Calculated properties

- cobalt indium chloride CoInCl$_6$ (space group C2): hybrid DFT (HSE06) calculated monolayer bandgap E$_g$ 3.78 eV